Simulation summary

Bi4CoFe3O12 [P1] by r2SCAN+U -> VB effective density of states at 300 K 2.4e+20 per cm³, energy offset ΔE to the next same-spin valence band 0.06 eV, separation of the valence-band edges of the two spin channels 0.07 eV
CoNi2Ir [P2/m] by r2SCAN -> ωp 6.13 eV, root-mean-square Fermi velocity 4.22 ×10⁵ m/s, ρλ 6.20 ×10⁻¹⁶ Ω m², smallest intraband plasma frequency 5.30 eV, largest intraband plasma frequency 7.11 eV, product of resistivity and electron mean free path along the most favourable axis 4.61 ×10⁻¹⁶ Ω m²
MgHg3Se4 [P-43m], (100) face by r2SCAN+rVV10 -> specific surface energy 0.27 J/m2
NbPdNO [P4/nmm] by r2SCAN -> formation energy per atom -0.50 eV atom⁻¹
Cd2SeS [P-4m2] by HSE06 + SOC -> undoped thermopower at 900 K with ∇T along a -652 uV/K, Seebeck coefficient Sc of the undoped material at 900 K -690 uV/K
Cu2GaAlSe4 [I-42m], N substituting for Se (N_Se), at the chemical potential limit most favorable to the defect by r2SCAN with HSE06 band edges (remark: further charges may be stable) -> defect formation energy ΔHD,q (q = 0, EF = EV) 2.52 eV, defect formation energy ΔHD,q (q = -1, EF = EV) 2.90 eV
Pb2B2O5 [P1], C substituting for O (C_O), 1a site at (0.9, 0.43, 0.41) by HSE06 (remark: further charges may be stable) -> charge-state transition level (4+/3+) referenced to the VBM 1.68 eV, charge-state transition level (4+/3+) under the CBM 2.09 eV, charge-state transition level (3+/1+) referenced to the VBM 2.12 eV, charge-state transition level (3+/1+) under the CBM 1.64 eV, charge-state transition level (1+/0) referenced to the VBM 2.21 eV, charge-state transition level (1+/0) under the CBM 1.56 eV
rutile MgF2 [P42/mnm], electrons by HSE06 + SOC -> Seebeck coefficient S at T = 300 K and doping concentration 1e+18 cm⁻³ -413 uV/K, Seebeck coefficient S at T = 300 K and doping concentration 1e+19 cm⁻³ -221 uV/K, Seebeck coefficient S at T = 300 K and doping concentration 1e+20 cm⁻³ -72 uV/K
Im-3m Na(111) on Cm InGa3N4(010) [wurtzite (11-20)] by r2SCAN+rVV10 (remark: this method failed a lab check: work of separation) -> work of separation per unit area 1.22 J/m2
Sr2CmSbO6 [P21/c] by r2SCAN -> size of the spin moment μS per curium atom with spin-orbit interaction included 6.15 μB
Sr2PbS3 [P-3m1] by r2SCAN+SOC -> formation energy per atom -1.84 eV atom⁻¹
ZrPdB [Pmmm] by r2SCAN -> ρ 8.44 g/cc, cohesive energy per atom 6.22 eV atom⁻¹, total DOS at the Fermi energy 0.297 per eV per atom
Nb5S2 [I4/mmm] by r2SCAN+rVV10 -> elongation of the equilibrium crystal shape 1, flatness of the crystal's equilibrium form 4.8, dominant facet family's share of the equilibrium crystal shape (ECS) area 70 %, Wulff-averaged surface energy 0.82 J/m2, ΔEf (5 nm particle) -0.510 eV atom⁻¹, equilibrium morphology sphericity 0.63
BiSc0.25Lu0.75O3/SrHf0.25Sn0.75O3 interface grown on SrHf0.25Sn0.75O3(001) by a dielectric-dependent hybrid + SOC -> VBM of BiSc0.25Lu0.75O3 relative to SrHf0.25Sn0.75O3 1.445 eV, calculated band gap of BiSc0.25Lu0.75O3 3.557 eV, calculated band gap of SrHf0.25Sn0.75O3 5.275 eV
orthorhombic kappa-Ga2O3 by r2SCAN -> electronic part of the relative permittivity (εel) 3.88, frequency of the lowest Γ-point optical mode 78 cm^-1, max. Gamma-point phonon frequency (incl. LO/TO splitting) 778 cm^-1, average frequency ω_avg of the polar lattice vibrations 145 cm^-1; vs experiment: Ga2O3 (β, C2/m): electronic permittivity = 3.57
Ga5P2As2Sb [R3m], at the lattice parameters of In5P2As2Sb by PET-MAD-S 1.6 (machine-learned potential) -> softest optical mode frequency at q = 0 (negative if unstable) 43.04 cm^-1